First-principles data

We ran r²SCAN+rVV10 shifted to the HSE06 gap on Tl2BaS2 (space group R-3m) and found that its long-wavelength refractive index is 2.67, its ε_∞ is 7.12, its RI at 589 nm is 2.96, its Δn (long-wavelength limit) is 0.024, its double refraction for 589 nm light is 0.090 and its lowest photon energy with direct absorption coefficient α_dir ≥ 1 μm⁻¹ is 2.65 eV.

We ran r²SCAN+U shifted to the HSE06 gap on hexagonal potassium chromite (KCrO2) (space group P6_3/mmc, hexagonal) and found that its long-wavelength refractive index is 1.96, its ε_∞ is 3.83, its RI at 589 nm is 2.00, its Δn (long-wavelength limit) is 0.120, its double refraction for 589 nm light is 0.134 and its Abbe value is 35.

We ran r²SCAN+rVV10 shifted to the HSE06 gap on monoclinic rubidium calcium thorium selenide (Rb2CaThSe4) (space group P2/m, monoclinic) and found that its long-wavelength refractive index is 2.21, its ε_∞ is 4.87, its RI at 589 nm is 2.34, its Δn (long-wavelength limit) is 0.105, its double refraction for 589 nm light is 0.137 and its Abbe value is 12.

We ran r²SCAN+rVV10 shifted to the HSE06 gap on monoclinic cesium potassium uranium selenide (Cs2KUSe4) (space group P2/m, monoclinic) and found that its long-wavelength refractive index is 2.24, its ε_∞ is 5.03, its RI at 589 nm is 2.47, its Δn (long-wavelength limit) is 0.255, its double refraction for 589 nm light is 0.383 and its lowest photon energy with direct absorption coefficient α_dir ≥ 1 μm⁻¹ is 1.95 eV.

We ran r²SCAN shifted to the HSE06 gap on orthorhombic yttrium ruthenium hydride (YRuH5) (space group Immm, orthorhombic) and found that its long-wavelength refractive index is 2.62, its ε_∞ is 6.85, its RI at 589 nm is 2.79, its Δn (long-wavelength limit) is 0.236, its double refraction for 589 nm light is 0.268 and its lowest photon energy with direct absorption coefficient α_dir ≥ 1 μm⁻¹ is 2.49 eV.

We ran r²SCAN shifted to the HSE06 gap with spin–orbit coupling on double perovskite Sr2ZnUO6 and found that its long-wavelength refractive index is 2.00, its ε_∞ is 4.00, its RI at 589 nm is 2.05, its Δn (long-wavelength limit) is 0.013, its double refraction for 589 nm light is 0.014 and its Abbe value is 31.

We ran r²SCAN shifted to the HSE06 gap on KCu(CO3)2 (space group R-3) and found that its long-wavelength refractive index is 2.21, its ε_∞ is 4.89, its RI at 589 nm is 4.18, its Δn (long-wavelength limit) is 0.595, its double refraction for 589 nm light is 2.143 and its lowest photon energy with direct absorption coefficient α_dir ≥ 1 μm⁻¹ is 2.10 eV.

When triclinic SnC5ONH4SCl (space group P-1, triclinic) is calculated with r²SCAN+rVV10 shifted to the HSE06 gap, the long-wavelength refractive index is 2.02, the ε_∞ is 4.07, the RI at 589 nm is 2.11, the Δn (long-wavelength limit) is 0.348, the double refraction for 589 nm light is 0.404 and the Abbe value is 14.

When AcHgIO6 (space group P312) is calculated with r²SCAN shifted to the HSE06 gap, the long-wavelength refractive index is 1.93, the ε_∞ is 3.71, the RI at 589 nm is 1.96, the Δn (long-wavelength limit) is 0.062, the double refraction for 589 nm light is 0.067 and the Abbe value is 33.

We ran r²SCAN shifted to the HSE06 gap on K2Al(SO4)F3 (space group Pbcn) and found that its long-wavelength refractive index is 1.47, its ε_∞ is 2.18, its RI at 589 nm is 1.48, its Δn (long-wavelength limit) is 0.009, its double refraction for 589 nm light is 0.010 and its Abbe value is 100. Experiment gives K2Al(SO4)F3 (phase not stated) a refractive index of 1.445 (at 589 nm, only one index listed).

When orthorhombic lithium silver uranium telluride (LiAgUTe3) (space group Cmcm, orthorhombic) is calculated with r²SCAN+rVV10 shifted to the HSE06 gap, the long-wavelength refractive index is 3.00, the ε_∞ is 8.97, the RI at 589 nm is 3.44, the Δn (long-wavelength limit) is 0.237, the double refraction for 589 nm light is 0.607 and the lowest photon energy with direct absorption coefficient α_dir ≥ 1 μm⁻¹ is 1.61 eV.

When monoclinic potassium gallium selenide (KGaSe2) (space group C2/c, monoclinic) is calculated with r²SCAN+rVV10 shifted to the HSE06 gap, the long-wavelength refractive index is 2.21, the ε_∞ is 4.90, the RI at 589 nm is 2.33, the Δn (long-wavelength limit) is 0.039, the double refraction for 589 nm light is 0.062 and the Abbe value is 14.

When tetragonal cesium neodymium fluoride (CsNdF4) (space group P4/mmm, tetragonal) is calculated with r²SCAN shifted to the HSE06 gap, the long-wavelength refractive index is 1.52, the ε_∞ is 2.32, the RI at 589 nm is 1.53, the Δn (long-wavelength limit) is 0.012, the double refraction for 589 nm light is 0.012 and the Abbe value is 88.

We ran r²SCAN+rVV10 shifted to the HSE06 gap on monoclinic NbOI2Cl (space group C2, monoclinic) and found that its long-wavelength refractive index is 2.55, its ε_∞ is 6.48, its RI at 589 nm is 3.20, its Δn (long-wavelength limit) is 0.225, its double refraction for 589 nm light is 0.544 and its lowest photon energy with direct absorption coefficient α_dir ≥ 1 μm⁻¹ is 2.01 eV.

We ran r²SCAN shifted to the HSE06 gap on orthorhombic Na2Y(CO3)F3 (space group Pbca, orthorhombic) and found that its long-wavelength refractive index is 1.53, its ε_∞ is 2.35, its RI at 589 nm is 1.54, its Δn (long-wavelength limit) is 0.079, its double refraction for 589 nm light is 0.084 and its Abbe value is 72.

When cubic ordered Cs0.5Rb1.5O (space group Pn-3m, cubic) is calculated with r²SCAN+rVV10 shifted to the HSE06 gap, the long-wavelength refractive index is 1.85, the ε_∞ is 3.42, the RI at 589 nm is 1.93, the lowest photon energy with direct absorption coefficient α_dir ≥ 1 μm⁻¹ is 3.47 eV, the calculated optical absorption onset relative to E_g is 0.79 eV and the lowest photon energy with direct absorption coefficient α_dir ≥ 10 μm⁻¹ is 3.75 eV.

When monoclinic rubidium iron indium chloride (RbFeInCl6) (space group C2, monoclinic) is calculated with r²SCAN+U+rVV10 shifted to the HSE06 gap, the long-wavelength refractive index is 1.71, the ε_∞ is 2.94, the RI at 589 nm is 1.75, the Δn (long-wavelength limit) is 0.021, the double refraction for 589 nm light is 0.026 and the Abbe value is 33.

We ran r²SCAN shifted to the HSE06 gap on rhombohedral TlCu(SeO4)2 (space group R-3, rhombohedral) and found that its long-wavelength refractive index is 2.21, its ε_∞ is 4.86, its RI at 589 nm is 2.36, its Δn (long-wavelength limit) is 0.012, its double refraction for 589 nm light is 0.084 and its lowest photon energy with direct absorption coefficient α_dir ≥ 1 μm⁻¹ is 1.52 eV.

When rhombohedral sodium calcium indium chloride (Na3CaIn3Cl8) (space group R-3m, rhombohedral) is calculated with r²SCAN+rVV10 shifted to the HSE06 gap, the long-wavelength refractive index is 1.88, the ε_∞ is 3.54, the RI at 589 nm is 1.96, the Δn (long-wavelength limit) is 0.032, the double refraction for 589 nm light is 0.016 and the Abbe value is 15.

We ran r²SCAN+U shifted to the HSE06 gap on rhombohedral sodium copper iron oxide (Na4Cu3FeO8) (space group R-3m, rhombohedral) and found that its long-wavelength refractive index is 2.34, its ε_∞ is 5.47, its RI at 589 nm is 2.67, its Δn (long-wavelength limit) is 0.347, its double refraction for 589 nm light is 0.541 and its lowest photon energy with direct absorption coefficient α_dir ≥ 1 μm⁻¹ is 2.68 eV.

We ran r²SCAN+rVV10 shifted to the HSE06 gap on trigonal bismuth tin sulfide (Bi2Sn2S5) (space group P-3m1, trigonal) and found that its long-wavelength refractive index is 4.22, its ε_∞ is 17.8, its RI at 589 nm is 4.62, its Δn (long-wavelength limit) is 0.194, its double refraction for 589 nm light is 0.520 and its lowest photon energy with direct absorption coefficient α_dir ≥ 1 μm⁻¹ is 0.87 eV.

When rhombohedral cerium thorium oxide (CeTh4O10) (space group R-3m, rhombohedral) is calculated with r²SCAN shifted to the HSE06 gap, the long-wavelength refractive index is 2.11, the ε_∞ is 4.46, the RI at 589 nm is 2.17, the Δn (long-wavelength limit) is 0.002, the double refraction for 589 nm light is 0.006 and the Abbe value is 25.

When triclinic yttrium manganese tungsten oxide (YMnW2O8) (space group P-1, triclinic) is calculated with r²SCAN+U shifted to the HSE06 gap, the long-wavelength refractive index is 2.28, the ε_∞ is 5.21, the RI at 589 nm is 2.39, the Δn (long-wavelength limit) is 0.191, the double refraction for 589 nm light is 0.141 and the lowest photon energy with direct absorption coefficient α_dir ≥ 1 μm⁻¹ is 1.52 eV.